Within strained cells' levels (r2SCAN, without spin-orbit coupling), GaInCu2TeS3 in P1 (temperature: 600, bands: hse06, carriers: holes, doping: 19) is found to have a holes' deformation potential of 1.8 eV. Within strained cells' levels (r2SCAN, without spin-orbit coupling), ordered Sn0.5Ge0.5S in R3m (temperature: 900, bands: hse06, carriers: holes, doping: 19) is found to have a holes' deformation potential of 1.9 eV. Within strained cells' levels (r2SCAN, without spin-orbit coupling), SnAlAuTe4 in I-4 (temperature: 600, bands: hse06, carriers: holes, doping: 19) is found to have a holes' deformation potential of 2.5 eV. monoclinic ruthenium tetraphosphide (temperature: 600, bands: hse06, carriers: holes, doping: 19) was studied in strained cells' levels (r2SCAN, without spin-orbit coupling), where its holes' deformation potential equals 1.7 eV. ordered SnSe0.5S0.5 in P21/c (temperature: 600, bands: hse06, carriers: holes, doping: 19) was studied in strained cells' levels (r2SCAN, without spin-orbit coupling), where its holes' deformation potential equals 4.2 eV.